Computed values

Ag5BiS4 (space group Pmmn) by r2SCAN → first-order pressure coefficient of the electronic gap -54.4 meV/GPa, calculated V(dE_g/dV) 1.75 eV, bulk modulus of elasticity 32.1 GPa
Cu2Al2SeS3 (space group C2), holes by r2SCAN + spin-orbit coupling → thermopower at 600 K for a doping level of 1e+18 cm⁻³ 695 μV/K, thermopower at 600 K for a doping level of 1e+19 cm⁻³ 498 μV/K, thermopower at 600 K for a doping level of 1e+20 cm⁻³ 309 μV/K, thermopower at 600 K for a doping level of 1e+21 cm⁻³ 163 μV/K
Na4CoO4 (space group P-1), (101) surface plane, top layer Na, then NaO, from the bulk band edges by HSE06 → valence band maximum below the vacuum level 4.9 eV
Ba5Sb3F (space group I4/mcm) by HSE06 → calculated energy band gap 1.1 eV
NaTbGeO4 (space group Pnma) by r2SCAN → electron effective mass 0.45 m_e
Mn3(SeO3)4 (space group P-1) by r2SCAN+U+rVV10 → average Bader charge of Mn 1.78 e, average Bader charge of Se 2.07 e, average Bader charge of O -1.14 e
Sr2Rh2Sn (space group C2/c) by r2SCAN → average Bader charge of Sr 1.30 e, average Bader charge of Rh -1.18 e, average Bader charge of Sn -0.23 e
SeS2 (space group C2) by r2SCAN+rVV10 → elastic shear modulus 7.4 GPa, E-modulus 19.3 GPa, Poisson's ratio σ 0.30, ρ 2.93 g/cc, bulk modulus of elasticity 12.1 GPa, elastic anisotropy index Aᵁ 16